First-principles data

## a-Hf$_{0.66}$Si$_{0.25}$Al$_{0.09}$O$_{1.96}$
r2SCAN+rVV10 results
remark: a learned potential made the glass
site-averaged Al Born charge: 2.99 e
site-averaged Hf Born charge: 4.82 e
site-averaged O Born charge: -2.21 e
site-averaged Si Born charge: 3.53 e

## a-Ti$_{0.81}$Hf$_{0.11}$Bi$_{0.08}$O$_{1.96}$
r2SCAN+rVV10 results
remark: a learned potential made the glass
site-averaged Bi Born charge: 4.66 e
site-averaged Hf Born charge: 5.44 e
site-averaged O Born charge: -2.68 e
site-averaged Ti Born charge: 5.27 e

## a-Si$_{0.41}$Mg$_{0.31}$Al$_{0.28}$O$_{1.55}$
r2SCAN+rVV10 results
remark: a learned potential made the glass
site-averaged Al Born charge: 2.73 e
site-averaged Mg Born charge: 2.03 e
site-averaged O Born charge: -1.70 e
site-averaged Si Born charge: 3.07 e

## a-In$_{0.64}$Ge$_{0.3}$Sn$_{0.06}$O$_{1.68}$
r2SCAN+rVV10 results
remark: a learned potential made the glass
site-averaged Ge Born charge: 3.49 e
site-averaged In Born charge: 3.29 e
site-averaged O Born charge: -2.02 e
site-averaged Sn Born charge: 3.95 e

## a-Zn$_{0.39}$In$_{0.31}$Zr$_{0.3}$O$_{1.45}$
r2SCAN+rVV10 results
remark: a learned potential made the glass
site-averaged In Born charge: 3.31 e
site-averaged O Born charge: -2.30 e
site-averaged Zn Born charge: 2.17 e
site-averaged Zr Born charge: 4.95 e

## amorphous Ge28Ga19Se53
r2SCAN+rVV10 results
remark: a learned potential made the glass
site-averaged Ga Born charge: 2.52 e
site-averaged Ge Born charge: 1.93 e
site-averaged Se Born charge: -1.94 e

## a-Sb$_{0.4}$S$_{0.32}$Se$_{0.28}$
r2SCAN+rVV10 results
remark: a learned potential made the glass
site-averaged S Born charge: -2.21 e
site-averaged Sb Born charge: 3.23 e
site-averaged Se Born charge: -2.09 e

## amorphous aluminum silicon oxynitride (Al$_{0.74}$Si$_{0.26}$O$_{0.765}$N$_{0.577}$)
r2SCAN+rVV10 results
remark: a learned potential made the glass
site-averaged Al Born charge: 2.72 e
site-averaged N Born charge: -2.28 e
site-averaged O Born charge: -1.97 e
site-averaged Si Born charge: 3.12 e